DFT results

1. PdPt$_5$ [C2/m, monoclinic], under uniaxial strain of -0.75% in the [010] direction: r2SCAN meta-GGA d$_{max}$ from Pt to its first coordination shell 2.813 angstrom, avg. transverse strain ε$_T$ 0.286 %